According to DFT (PBEsol), the (110) face of Ag2Au3 in #83 (thickness t = 18.0 Å) has a surface energy of 1.29 J/m². At the r2SCAN meta-GGA level, CuPd14Rh in #38 shows a net moment of 0.43 μB per atom. At the r²SCAN, from the optical spectrum level, BiSn3Li8Na4 in #221 shows a plasma energy of the free electrons of 3.86 eV. At the r²SCAN+rVV10 with HSE06 band edges level, the cubic BaS(100)/tetragonal GdVO4(110) heterointerface (remark: 4f levels left out) shows a valence offset (film less substrate) of 3.12 eV and a conduction offset (film less substrate) of 1.72 eV. At the HSE06+D3 level, GeI3 in #148 ((10-10) plane strained biaxially by -1.5%) shows a lattice constant c of 23.10 Å, a density of 4.123 g/cm³, a mean distance to the nearest neighbour of 2.499 Å, a shortest distance from I to its first shell of neighbours of 2.510 Å, a longest distance from I to its first shell of neighbours of 2.513 Å and a strain normal to the (10-10) plane of 0.851 %. At the G0W0@r²SCAN (with r²SCAN's spin-orbit coupling added) level, PtC8S4F12 in #14 shows a calculated least direct gap by G0W0 with spin-orbit coupling of 2.82 eV and a calculated excess of the least direct gap over the band gap by G0W0 with spin-orbit coupling of 0.01 eV. At the r2SCAN meta-GGA level, Mg5Rh6Sb in Immm shows a net moment of 0.00 μB per atom. At the r²SCAN+rVV10 level, Rb2PdSe2 in Immm (at 300 K) shows a frequency below which heat is carried (50%) of 40 cm-1 and a frequency below which heat is carried (90%) of 88 cm-1. At the DFT-LDA level, InCuAu4 in #216 shows an energy of formation of 0.16 eV per atom. According to r2SCAN meta-GGA, USc2Ag2S6 in #12 has an energy above hull of 21 meV/atom, a cohesive energy of 4.88 eV/atom, a density of 4.83 g/cm³ and a formation energy with spin-orbit coupling of -1.517 eV/atom. At the HSE06 hybrid DFT level, W substituting for Cr in V3Cr2 in I4/mmm (1 in 10) shows a density of states within about 0.4 eV of the Fermi level of 0.934 states/eV per atom. At the SevenNet-0 (machine-learned potential) level, ordered Sn0.125Ge0.125Si0.75 in #25 shows a lowest optical phonon at the zone centre (negative if imaginary) of 78.89 cm⁻¹.